Computed values

[r2SCAN+SOC] La4Zr3O12 (P-1), electrons: Seebeck coefficient at 600 K (doping 1e+18 per cm³) = -689 μV/K, Seebeck coefficient at 600 K (doping 1e+19 per cm³) = -490 μV/K, Seebeck coefficient at 600 K (doping 1e+20 per cm³) = -293 μV/K, Seebeck coefficient at 600 K (doping 1e+21 per cm³) = -103 μV/K
[r2SCAN+U] monoclinic Cu3Mn(PO4)4 (#6): nearest neighbours (P–O) = 1.52 Å, nearest neighbours (Cu–O) = 1.80 Å, nearest neighbours (Mn–O) = 1.87 Å
[r2SCAN+U] monoclinic Sr2TaVO6 (#14): mean spins with what they induce (V) = 2 μB
[r2SCAN meta-GGA] orthorhombic Pd2Cu5Si (#55): electrons per atom (filled shells, Pd 4d) = 9.4, band centre from the Fermi level (filled shells, Pd 4d) = -4.01 eV, electrons per atom (filled shells, Cu 3d) = 9.8, band centre from the Fermi level (filled shells, Cu 3d) = -2.95 eV, electrons per atom (filled shells, Si 3p) = 3.0, band centre from the Fermi level (filled shells, Si 3p) = -4.84 eV
[EAM (force field)] monoclinic FeCo4Ni8 (#12), under an applied pressure of 8 GPa: volume = 10.6 Å³ per atom
[r2SCAN+rVV10] hexagonal InN(11-20)/tetragonal InGaP2(100) [zincblende (110)] junction: work of separation = 1.44 J/m², shortest distance across = 1.73 Å, interface dipole = -0.39 eV
[r2SCAN+rVV10] cubic InP(100)/defect chalcopyrite ZnIn2Se4(100) junction: shortest distance across = 2.37 Å
[N12-SX] trigonal CsRbCdFeH6 (#156), same cell size and shape as CsRbMgFeH6: mean electron mass = 1.07 electron masses
[r2SCAN meta-GGA] orthorhombic Ni3Ge2 (#62): shear modulus = 73 GPa, Young's modulus = 193 GPa
[r2SCAN meta-GGA] Mg2In3TiS8 (R-3m): quadrupole coupling size (In) = 37.7 MHz, highest NQR line (In) = 6.28 MHz, field gradient Vzz (Ti) = -7.37 ×10²¹ V/m², field gradient's asymmetry (Ti) = 0.00, quadrupole coupling size (Ti) = 44.0 MHz, highest NQR line (Ti) = 9.43 MHz
[r2SCAN+SOC] C10H12Se4 (P21/c): valence spin splitting = 0.00 meV, valence spin splitting coefficient α = 0.00 eV Å, conduction spin splitting = 0.00 meV, conduction spin splitting coefficient α = 0.00 eV Å
[r2SCAN+SOC] NbFeSb half-Heusler (remark: The undoped crystal's own electrons and holes change the coefficient by 10 μV/K or more up to 10¹⁸ per cm³ at 600 K and up to 10¹⁹ at 900 K, and the second set's often at heavier doping and lower temperature too. Those values, of which some even have their sign reversed, hang on the gap, and on giving electrons and holes the same relaxation time. HSE06 gives these bands a gap of 1.25 eV): undoped Seebeck coefficient with scattering by density of states (600 K) = -621 μV/K, undoped Seebeck coefficient with scattering by density of states (900 K) = -419 μV/K